Y2FeIrAl4 (Amm2, No. 38) by r²SCAN => Y-4d N(EF) per eV per Y atom 0.75, Fe-3d N(EF) per eV per Fe atom 0.91, Ir-5d N(EF) per eV per Ir atom 0.43, Al-3p N(EF) per eV per Al atom 0.37
BiInSbO6 (P4_2nm, No. 102) by r²SCAN => O-2p N(EF) per eV per O atom 0.24